Computed values

| Compound | Symmetry | Case | Theory | Result |
|---|---|---|---|---|
| Ca2RhAg | P4/mmm | - | DFT (r2SCAN) | elastic constant (C11) 92.4 GPa; elastic constant (C12) 34.7 GPa; elastic constant (C13) 39.0 GPa; elastic constant (C33) 77.2 GPa; elastic constant (C44) 30.1 GPa; elastic constant (C66) 23.5 GPa |
| Ag2AuPS4 | Fmm2 | conduction-band electrons | r2SCAN + spin-orbit coupling | highest power factor over relaxation time (300 K) 13 ×10¹⁰ W/(m K² s); highest power factor over relaxation time (600 K) 31 ×10¹⁰ W/(m K² s); highest power factor over relaxation time (900 K) 50 ×10¹⁰ W/(m K² s) |